Calculated properties

Task: estimate the r2SCAN+rVV10 result for tantalum zirconium oxide glass (Ta0.87Zr0.13O2.435) (remark: a learned potential made the glass).
Answer: mean Born effective charge (BEC) on oxygen atoms -2.50 e, mean Born effective charge (BEC) on tantalum atoms 6.15 e and mean Born effective charge (BEC) on zirconium atoms 5.62 e

Task: estimate the r2SCAN+rVV10 result for Te-S-Ge glass (35 at.% S and 20 at.% Ge, balance Te) (remark: a learned potential made the glass; the alloy has partly unmixed).
Answer: mean Born effective charge (BEC) on germanium atoms 2.74 e, mean Born effective charge (BEC) on sulfur atoms -1.67 e and mean Born effective charge (BEC) on tellurium atoms 0.08 e

Task: estimate the r2SCAN+rVV10 result for SiZrON glass (33.5 at.% Si, 4.6 at.% Zr, 33.4 at.% O and 28.5 at.% N) (remark: a learned potential made the glass).
Answer: mean Born effective charge (BEC) on nitrogen atoms -2.33 e, mean Born effective charge (BEC) on oxygen atoms -1.98 e, mean Born effective charge (BEC) on silicon atoms 3.34 e and mean Born effective charge (BEC) on zirconium atoms 4.54 e

Q: What does r2SCAN+rVV10 give for tantalum hafnium oxide glass (Ta0.95Hf0.05O2.475) (remark: a learned potential made the glass)?
A: The mean Born effective charge (BEC) on hafnium atoms is 5.37 e, the mean Born effective charge (BEC) on oxygen atoms is -2.51 e and the mean Born effective charge (BEC) on tantalum atoms is 6.25 e.

Task: estimate the r2SCAN+rVV10 result for tin silicon zinc oxide glass (Si/(Sn+Si+Zn) = 0.16, Zn/(Sn+Si+Zn) = 0.14) (remark: a learned potential made the glass).
Answer: mean Born effective charge (BEC) on oxygen atoms -1.99 e, mean Born effective charge (BEC) on silicon atoms 3.40 e, mean Born effective charge (BEC) on tin atoms 4.04 e and mean Born effective charge (BEC) on zinc atoms 2.25 e

Task: estimate the r2SCAN+rVV10 result for amorphous As31Ge17Se29Te23 (remark: a learned potential made the glass).
Answer: mean Born effective charge (BEC) on arsenic atoms 0.73 e, mean Born effective charge (BEC) on germanium atoms 2.18 e, mean Born effective charge (BEC) on selenium atoms -1.43 e and mean Born effective charge (BEC) on tellurium atoms -0.82 e

Q: What does r2SCAN+rVV10 give for S-Ge-Sb glass (30 at.% Ge and 21 at.% Sb, balance S) (remark: a learned potential made the glass)?
A: The mean Born effective charge (BEC) on germanium atoms is 2.30 e, the mean Born effective charge (BEC) on sulfur atoms is -2.06 e and the mean Born effective charge (BEC) on antimony atoms is 1.52 e.

Q: What does r2SCAN+rVV10 give for titanium germanium hafnium lanthanum oxide glass (Ge/(Ti+Ge+Hf+La) = 0.31, Hf/(Ti+Ge+Hf+La) = 0.26, La/(Ti+Ge+Hf+La) = 0.07) (remark: a learned potential made the glass)?
A: The mean Born effective charge (BEC) on germanium atoms is 3.81 e, the mean Born effective charge (BEC) on hafnium atoms is 5.11 e, the mean Born effective charge (BEC) on lanthanum atoms is 4.40 e, the mean Born effective charge (BEC) on oxygen atoms is -2.29 e and the mean Born effective charge (BEC) on titanium atoms is 4.68 e.

Task: estimate the r2SCAN+rVV10 result for HfAlSiLaON glass (12.6 at.% Hf, 11.5 at.% Al, 10.7 at.% Si, 2.2 at.% La, 54.8 at.% O and 8.2 at.% N) (remark: a learned potential made the glass).
Answer: mean Born effective charge (BEC) on aluminum atoms 2.85 e, mean Born effective charge (BEC) on hafnium atoms 4.59 e, mean Born effective charge (BEC) on lanthanum atoms 4.05 e, mean Born effective charge (BEC) on nitrogen atoms -2.45 e, mean Born effective charge (BEC) on oxygen atoms -2.10 e and mean Born effective charge (BEC) on silicon atoms 3.29 e

Q: What does r2SCAN+rVV10 give for amorphous Sn71W16Mg13 oxide (remark: a learned potential made the glass)?
A: The mean Born effective charge (BEC) on magnesium atoms is 2.24 e, the mean Born effective charge (BEC) on oxygen atoms is -2.02 e, the mean Born effective charge (BEC) on tin atoms is 4.16 e and the mean Born effective charge (BEC) on tungsten atoms is 5.20 e.

Q: What does r2SCAN+rVV10 give for amorphous As30Ge20Sb20Te30 (remark: a learned potential made the glass)?
A: The mean Born effective charge (BEC) on arsenic atoms is -0.50 e, the mean Born effective charge (BEC) on germanium atoms is 1.66 e, the mean Born effective charge (BEC) on antimony atoms is 1.84 e and the mean Born effective charge (BEC) on tellurium atoms is -1.83 e.

Task: estimate the r2SCAN+rVV10 result for amorphous Hf80Y12Sr8 oxynitride with 6% N (remark: a learned potential made the glass).
Answer: mean Born effective charge (BEC) on hafnium atoms 4.82 e, mean Born effective charge (BEC) on nitrogen atoms -3.04 e, mean Born effective charge (BEC) on oxygen atoms -2.48 e, mean Born effective charge (BEC) on strontium atoms 2.66 e and mean Born effective charge (BEC) on yttrium atoms 3.93 e